Calculated properties

crystal, symmetry, theory, remark, "relative change in magnetic moment per unit volumetric strain, (dM/M)/(dV/V)", incompressibility K [GPa]
Ga1 Hf1 Ni1 Ru1, "F-43m, No. 216", r²SCAN, -, 8.12, 187
Co4 Ga8 Sc1, "I4/mmm, No. 139", r²SCAN, -, 7.49, 125
V13Fe2, P-1, r²SCAN, -, 10.9, 160
Co1 Ga3 Pr8, "P6_3mc, No. 186", r²SCAN, 4f moments left out, 3.09, 41.5
Co6 Ti5 V1, "Immm, No. 71", r²SCAN, -, 1.67, 167
La3 Mn1 N5, "I4/mcm, No. 140", r²SCAN, -, 0.73, 140
Al1 Fe1 Mn1 Mo1, "F-43m, No. 216", r²SCAN, -, 1.49, 149
Co3 Pt1, "I4/mmm, No. 139", r²SCAN, -, 0.42, 208
Fe9 Ta2 Y1, "R-3m, No. 166", r²SCAN, -, 1.01, 163
Mg2MnVN4, Pmn21, r²SCAN, -, 0.47, 123
C1 Co2 Ga1 La2, "Immm, No. 71", r²SCAN, -, 5.18, 85.3
B3 Mn8 Si2, "Pmmn, No. 59", r²SCAN, -, 1.10, 152
FeNi9Zn2, P4/mmm, r²SCAN, -, 0.65, 198
Pt1 Rh5 V6, "Immm, No. 71", r²SCAN, -, 6.15, 215
Se8 Ti5, "C2/m, No. 12", r²SCAN, -, 4.21, 59.7
Sc2CrSi2, C2/m, r²SCAN, -, 1.04, 100
Mn2 Se2 Te1, "Immm, No. 71", r²SCAN, -, 0.34, 39.7
CoPdPt2, P4/mmm, r²SCAN, -, 0.15, 225
Fe3 N1 Zn1, "R-3m, No. 166", r²SCAN, -, 0.91, 166
Al6 Co5 Ru1, "Cmmm, No. 65", r²SCAN, -, 12.8, 179
B2 Fe2 Lu1, "I4/mmm, No. 139", r²SCAN, -, 0.99, 194
Hf5CoAs3, Pnma, r²SCAN, -, 19.5, 147
Ba2 Mg15 Sc2, "R-3m, No. 166", r²SCAN, -, 0.88, 32.6
Bi2 Mn1 Zr6, "P-62m, No. 189", r²SCAN, -, 1.54, 96.1
Cr2 Ga1 Mo1, "Ama2, No. 40", r²SCAN, -, 3.16, 130
B4 Cr1 La1, "Pbam, No. 55", r²SCAN, -, 1.65, 177
CoNiCu, P4/nmm, r²SCAN, -, 0.49, 199
Co4 Ga3 Hf2, "C2/m, No. 12", r²SCAN, -, 1.59, 148
Co2 Ga8 Mn1, "Cmmm, No. 65", r²SCAN, -, 1.71, 88.3
TiCoRhIr, Pmmm, r²SCAN, -, 1.72, 235
Nb1 Sc1 Zr2, "P4/mmm, No. 123", r²SCAN, -, 1.47, 84.0
CoNiP2, Pmc21, r²SCAN, -, 2.78, 166